Calculated properties

CsRbOsO4 (C2)
functional: SevenNet-l3i5 (machine-learned potential)
volume of the unit cell (Z = 6): 1225 Å³
volume per atom: 29.16 Å³

aktashite (Cu6Hg3As4S12)
functional: DFT (r2SCAN)
cell volume (hexagonal axes, 75 atoms): 1534 Å³
volume per atom: 20.46 Å³

3R-CaGe2 (R-3m, No. 166)
functional: PBEsol+D3
volume of the unit cell (hexagonal axes, Z = 3): 207.0 Å³

CdHgZn2Te2Se2 (Cm, No. 8)
functional: hybrid DFT (HSE06)
unit cell volume: 464.7 Å³
number of formula units Z: 2

MgCu2GeTeSe3 (Cm)
functional: hybrid DFT (HSE06)
unit-cell volume (16 atoms): 386.9 Å³
volume per atom: 24.18 Å³

B2 NaCl (Pm-3m)
functional: DFT (LDA)
unit cell volume (Z = 1): 38.61 Å³
volume per atom: 19.30 Å³

Ti3Te (Pm-3m, No. 221)
functional: r²SCAN+SOC
unit-cell volume: 70.33 Å³
number of atoms in the cell: 4
volume per atom: 17.58 Å³

Sc5Al3N8 (C2/m, No. 12)
functional: DFT (PBEsol)
unit cell volume (32 atoms): 325.0 Å³

SrPdS2O (Cmcm, No. 63)
functional: PET-OMat-S (machine-learned potential)
volume of the conventional unit cell: 383.3 Å³
number of formula units Z: 4
volume per atom: 19.17 Å³

GeSi4C7 (Amm2, No. 38)
functional: rev-vdW-DF2
cell volume V: 320.4 Å³
number of formula units Z: 2

Cs2MgBr2Cl2 (I4/mmm)
functional: revPBE0
unit cell volume: 504.9 Å³
number of atoms in the cell: 14

SnMg3O4 (P-4m2)
functional: r²SCAN+rVV10
volume of the conventional unit cell (Z = 1): 107.0 Å³

TaRhGe (Pnma, No. 62)
functional: r²SCAN+D4
conventional cell volume (12 atoms): 181.6 Å³

SrPdBi2O6 (R3)
functional: SevenNet-l3i5 (machine-learned potential)
unit cell volume (hexagonal axes): 470.2 Å³
number of atoms in the cell: 30

layered LiVO2
functional: BLYP
conventional cell volume (hexagonal axes, Z = 3): 109.8 Å³

Mn3Sn (Pm-3n, No. 223)
functional: PET-OMat-S (machine-learned potential)
remark: not the ground state
cell volume (Z = 2): 119.8 Å³